When La2Bi2OS4F (space group P-4m2) is calculated with DFT-r2SCAN, the field gradient Vzz (F) is 0.77 ×10²¹ V/m² and the field gradient's asymmetry (F) is 0.00.
We ran DFT-r2SCAN on ScTaIr2Sb2 (space group Pmn21) and found that its distance to the next valence band is 0.26 eV.
When MnTc₂O₈ (space group C2/m, monoclinic) is calculated with r2SCAN+rVV10, the layer thickness between outermost nuclei is 6.64 Å, the layer spacing in the crystal is 5.44 Å and the shortest contact between layers is 2.88 Å.
We ran r2SCAN+rVV10 on the neutral point defect V_{O} in C₁₄H₂₈Co₃N₆O₂₀P₄ (space group P-1, triclinic) (site 2i at 0.09 0.19 0.85, O-rich) and found that its formation energy is 2.05 eV.
When Zr3Mn4Si4 (space group Immm) is calculated with DFT-r2SCAN, the formation energy is -0.67 eV/atom.
When Zr8Co2N (space group C2/m) is calculated with DFT-PBEsol, the formation energy is -0.54 eV/atom.
We ran DFT-r2SCAN on BaGd₂O₄ (100) (space group Pnma, orthorhombic) (a half-occupied layer of Ba termination above O) and found that its moment within spheres of topmost atoms (Gd) is 6.82 μB.
When Cs₆H₂BrF₃ (space group C2/m, monoclinic) is calculated with r2SCAN+rVV10, the electron effective mass is 0.85 m_e.
We ran PBE0 on As on Si's site next to Ge on Si's site in alpha-quartz SiO2 (space group P3221) and found that its binding energy (positive if they attract) (As_Si(+1) + Ge_Si(0) → As_Si–Ge_Si(+1)) is 0.08 eV.
We ran DFT-r2SCAN on PbTc₂O₃F₆ (space group P-3m1, trigonal) and found that its magnetic moment is 0.06 μB/atom.
We ran DFT-r2SCAN on NbV₅Mo₆ (space group Immm, orthorhombic) and found that its states at the Fermi level is 0.62 per eV per atom.
When Ca₃Ge₂Si₂ (space group C2/m, monoclinic) is calculated with DFT-r2SCAN, the states at the Fermi level is 0.25 per eV per atom.